Calculated properties

With OFR2, we obtain for CdIn2GeSbAs3 [Cm, monoclinic] a unit cell volume (16 atoms) of 448.3 Å³.

With r2SCAN meta-GGA, we obtain for zinc(II) selenocyanate [I-4, tetragonal] a unit cell volume of 611.8 Å³ and a number of atoms in the cell of 28.

With PET-MAD-S 1.6 (machine-learned potential), we obtain for silver gallium diselenide [P-4m2, tetragonal] a unit cell volume (Z = 1) of 99.23 Å³.

With r2SCAN+rVV10, we obtain for wurtzite gallium(III) arsenide a unit cell volume (Z = 2) of 89.99 Å³.

With MACE-MPA-0 (machine-learned potential), we obtain for SnSb2O6 [P-31m, trigonal] a unit cell volume (Z = 1) of 133.7 Å³.

Calculations on Mn2FeNi [Pmm2] with MACE-MPA-0 (machine-learned potential) yield a unit cell volume (4 atoms) of 43.62 Å³.

Calculations on beta-tungsten silicide with r2SCAN+rVV10 yield a unit cell volume of 119.4 Å³ and a number of atoms in the cell of 9.

Calculations on Mg2IrAl [F-43m] with r2SCAN meta-GGA yield a unit cell volume of 249.6 Å³, a number of atoms in the cell of 16 and a volume per atom of 15.60 Å³.

With r2SCAN meta-GGA, we obtain for Ni4Si3Ge [Pm] a unit cell volume (8 atoms) of 98.41 Å³.

With DFT (PBEsol), we obtain for cadmium(II) selenide [P3121, trigonal] (remark: doubtful) a unit cell volume of 150.0 Å³ and a number of formula units Z of 3.

Calculations on ordered W0.5Mo0.5S2 [P-6m2, hexagonal] with rev-vdW-DF2 yield a unit cell volume (6 atoms) of 107.3 Å³.

Calculations on tantalum diphosphide [C2/m, monoclinic] with DFT (PBEsol) yield a unit cell volume (12 atoms) of 186.9 Å³.

Calculations on ZnH4O2Br2 [C2/m, monoclinic] with SevenNet-0 (machine-learned potential) (remark: doubtful: it relaxed to a cell whose proportions differ from the given one's by over 8%) yield a unit cell volume (Z = 2) of 275.9 Å³.

With r2SCAN+rVV10, we obtain for Cs2Zn5(HPO4)6·4H2O [P-1, triclinic] a unit cell volume of 652.8 Å³ and a number of formula units Z of 1.

With r2SCAN+D4, we obtain for Au3AsSe3 [R3c, rhombohedral] a unit cell volume (hexagonal axes) of 993.7 Å³ and a number of formula units Z of 6.

With HSE06 hybrid DFT, we obtain for Mn2Sn [I4/mmm, tetragonal] (remark: doubtful: it relaxed to a cell whose proportions differ from the given one's by over 8%) a unit cell volume (Z = 2) of 109.3 Å³.

Calculations on caesium tetramolybdate [R3, rhombohedral] with r2SCAN+U yield a unit cell volume (hexagonal axes) of 956.5 Å³ and a number of formula units Z of 3.

With r2SCAN+rVV10, we obtain for CsTi3PbBi3 [R-3m, rhombohedral] a unit cell volume (hexagonal axes, Z = 6) of 1357 Å³.

With DFT (PBEsol), we obtain for Ti5SiSb3 [P63/mcm, hexagonal] a unit cell volume (Z = 2) of 309.6 Å³.

Calculations on HfZr2Se3S3 [P1] with rVV10 yield a unit cell volume (9 atoms) of 221.3 Å³.

With DFT (PBE), we obtain for NbV2WSi8 [Pmmm, orthorhombic] a unit cell volume of 162.6 Å³ and a number of formula units Z of 1.

Calculations on SrPt3Au9 [C2/m] with r2SCAN meta-GGA yield a unit cell volume (Z = 2) of 488.5 Å³ and a volume per atom of 18.79 Å³.

With DFT (PBEsol), we obtain for β-Li3N [P63/mmc] a unit cell volume of 67.41 Å³, a number of atoms in the cell of 8 and a volume per atom of 8.427 Å³.

With r2SCAN meta-GGA, we obtain for SrAg2Sn2 [I4/mmm, tetragonal] a unit cell volume (10 atoms) of 256.3 Å³.

Calculations on CoNi3Ge2Si2 [Pm, monoclinic] with PET-OMat-S (machine-learned potential) yield a unit cell volume (Z = 1) of 102.1 Å³.

Calculations on ScSbSe2Te [R3m, rhombohedral] with rev-vdW-DF2 yield a unit cell volume (hexagonal axes) of 413.4 Å³, a number of formula units Z of 3 and a volume per atom of 27.56 Å³.

Calculations on MoSi2-type AlAu2 with LAK yield a unit cell volume of 103.4 Å³ and a number of atoms in the cell of 6.

With DFT (PBEsol), we obtain for Fe2Mn [I4/mmm, tetragonal] (remark: doubtful) a unit cell volume (Z = 2) of 62.35 Å³.

With vdW-DF2, we obtain for VSnO4 [Cmmm, orthorhombic] a unit cell volume of 142.0 Å³, a number of formula units Z of 2 and a volume per atom of 11.83 Å³.

With TPSS, we obtain for ScIr2In [P4/mmm, tetragonal] a unit cell volume of 66.25 Å³ and a number of atoms in the cell of 4.

With DFT (PBEsol), we obtain for Zr3Be5Zn [P-62m, hexagonal] a unit cell volume (Z = 1) of 125.0 Å³.

Calculations on Y4Te3 [R-3m, rhombohedral] with optB88-vdW yield a unit cell volume (hexagonal axes, Z = 3) of 642.8 Å³.